PBE+U run on Li2La2Mn3O10 in I4/mmm finished: cell volume = 379.8 Å³, number of formula units Z = 2
r2SCAN run on K4IrO5 in C2 finished: cell volume V (20 atoms) = 362.6 Å³, volume per atom = 18.13 Å³
r2SCAN run on In5As4Sb in I-4m2 finished: unit cell volume = 596.1 Å³, number of atoms in the cell = 20
r2SCAN run on RhSrSi2 in Cmcm, no. 63 finished: conventional cell volume = 312.8 Å³, number of formula units Z = 4, volume per atom = 19.55 Å³
r2SCAN run on Pt4Tb3Si4 in Immm, no. 71 finished: volume of the unit cell = 409.0 Å³, number of formula units Z = 2
Tersoff (force field) run on wurtzite beryllium oxide in P63mc, no. 186 finished: volume of the unit cell (Z = 2) = 29.66 Å³
r2SCAN run on NaCl-type scandium bismuthide finished: cell volume = 217.5 Å³, number of atoms in the cell = 8
PET-OMAD-S (machine-learned potential) run on ordered Ge0.5Sn0.5S0.25Te0.75 in Pmmm, no. 47 finished: unit cell volume = 213.2 Å³, number of atoms in the cell = 8, volume per atom = 26.65 Å³
r2SCAN run on Na2Nb4O11 in C2 finished: volume of the conventional unit cell = 870.4 Å³, number of formula units Z = 4
PBEsol run on AlNb3C2 in P63/mmc, no. 194 finished: unit-cell volume = 158.4 Å³, number of formula units Z = 2
PET-MAD-S 1.6 (machine-learned potential) run on BaGe2P2 in I4/mmm, no. 139 finished: unit-cell volume = 239.3 Å³, number of formula units Z = 2
LDA run on Cu2BaSe2 in I41/amd, no. 141 finished: volume of the conventional unit cell = 518.6 Å³, number of formula units Z = 4
rigid-ion Morse (force field) run on ordered Mg0.5Zn0.5Al2O4 in F-43m, no. 216 finished: cell volume = 524.0 Å³, number of atoms in the cell = 56
GAM run on Ba2ScSbO6 in Fm-3m finished: unit cell volume (Z = 4) = 574.6 Å³, volume per atom = 14.37 Å³
r2SCAN run on alpha-silicon nitride finished: conventional cell volume (28 atoms) = 292.4 Å³, volume per atom = 10.44 Å³
r2SCAN+rVV10 run on TiAg3Te4 in P-43m, no. 215 finished: cell volume (Z = 1) = 256.0 Å³
rVV10 run on Re3TaS4Se4 in P3m1, no. 156 finished: unit cell volume = 244.9 Å³, number of formula units Z = 1, volume per atom = 20.41 Å³
PBE run on Nb5TaTi4 in P4/mmm, no. 123 finished: conventional cell volume = 177.8 Å³, number of formula units Z = 1
HSE06 run on Al2In2AsSb3 in P1, no. 1 finished: volume of the unit cell = 242.4 Å³, number of formula units Z = 1
PET-OMAD-S (machine-learned potential) run on Mg4CaBaSb4 in Cmmm, no. 65 finished: cell volume V = 569.3 Å³, number of formula units Z = 2
PBE run on HfTiO4 in Pc finished: volume of the unit cell (12 atoms) = 132.1 Å³, volume per atom = 11.01 Å³
PBEsol run on Ni3CoGe2Si2 in Pm, no. 6 finished: conventional cell volume = 98.68 Å³, number of formula units Z = 1
PET-OMat-S (machine-learned potential) run on Ni3PdPtMn5 in Amm2, no. 38 finished: unit-cell volume = 269.5 Å³, number of atoms in the cell = 20
PBE run on Na4B2O3Te2 in P321 finished: unit cell volume = 214.5 Å³, number of atoms in the cell = 11